With r²SCAN+D4, we obtain for chalcopyrite AgFeSe₂ a volume of 23.7 Å³ per atom.
With r²SCAN, we obtain for Mn₃Co₄Ga (Im3̄m, #229) a formation energy of -0.15 eV per atom.